Simulation summary

When W2Co3Al3 (P4mm, No. 99) is calculated with MACE-MPA-0 (machine-learned potential), the unit cell volume is 104.4 Å³ and the number of atoms in the cell is 8. We ran r2SCAN on Cu2ZrTiO6 (C2/c, No. 15) and found that its unit cell volume is 898.4 Å³ and its number of formula units Z is 8. When MnGa4Al (I4/mcm, No. 140) is calculated with r2SCAN, the unit cell volume is 397.9 Å³, the number of atoms in the cell is 24 and the volume per atom is 16.58 Å³. When Sr3SiN3 (R-3, No. 148) is calculated with MACE-MPA-0 (machine-learned potential), the unit cell volume (hexagonal axes) is 769.7 Å³, the number of formula units Z is 6 and the volume per atom is 18.33 Å³. We ran r2SCAN on Au2Al (Pnma) and found that its unit cell volume is 203.5 Å³ and its number of atoms in the cell is 12. We ran HSE06 on Ba(N3)2 (P21/m, No. 11) and found that its unit cell volume is 231.0 Å³ and its number of atoms in the cell is 14. We ran HISS+SOC on Sr2Ca2Cd2As2SbP (Cm, No. 8) and found that its unit cell volume is 554.0 Å³ and its number of formula units Z is 2. When CaPd2Al2 (I4/mmm, No. 139) is calculated with r2SCAN, the unit cell volume is 378.2 Å³ and the number of atoms in the cell is 20. When Mg2CdZn2Se5 (I-4m2) is calculated with HISS, the unit cell volume (20 atoms) is 503.3 Å³. We ran r2SCAN on CaNi5In (R-3m) and found that its unit cell volume (hexagonal axes) is 594.7 Å³, its number of atoms in the cell is 42 and its volume per atom is 14.16 Å³. We ran r2SCAN on W8Pt (I4/mmm, No. 139) and found that its unit cell volume is 287.7 Å³, its number of atoms in the cell is 18 and its volume per atom is 15.98 Å³. We ran HSE06 on Hg4Se3Te (R-3m, No. 166) and found that its unit cell volume (hexagonal axes) is 590.3 Å³ and its number of formula units Z is 3. We ran vdW-DF3-opt2 on InAl4N2As3 (I-4m2, No. 119) and found that its unit cell volume (Z = 2) is 357.6 Å³. When NaSbN2 (R-3m) is calculated with r2SCAN, the unit cell volume (hexagonal axes, Z = 3) is 150.7 Å³. We ran PBEsol on HfZrTi2N4 (C2/m, No. 12) and found that its unit cell volume is 167.6 Å³ and its number of formula units Z is 2. When MoWRh6Al4 (I4/mmm) is calculated with HSE06, the unit cell volume (24 atoms) is 323.0 Å³. When LaBe2H7 (Cm, No. 8) is calculated with r2SCAN, the unit cell volume is 173.4 Å³ and the number of atoms in the cell is 20. We ran MACE-MPA-0 (machine-learned potential) on YV2Al4 (I4/mmm, No. 139) and found that its unit cell volume (14 atoms) is 238.6 Å³. We ran PBEsol on MnCu2Ga (P4/mmm, No. 123) (remark: not the ground state) and found that its unit cell volume is 48.51 Å³ and its number of formula units Z is 1. We ran r2SCAN on BaMg20B32 (P6/mmm, No. 191) and found that its unit cell volume is 621.2 Å³ and its number of atoms in the cell is 53. We ran r2SCAN+D4 on ZnAl2O4 (Imma, No. 74) and found that its unit cell volume (28 atoms) is 262.9 Å³. We ran PBEsol on Ca12Si3O16(OH)4 (P-421c, No. 114) and found that its unit cell volume (Z = 2) is 929.8 Å³. When La2RhIn8 (P4/mmm, No. 123) is calculated with PET-OMat-S (machine-learned potential), the unit cell volume (11 atoms) is 283.1 Å³. We ran r2SCAN on Ti2RuNiGe2 (Pmn21) and found that its unit cell volume is 174.2 Å³, its number of formula units Z is 2 and its volume per atom is 14.52 Å³.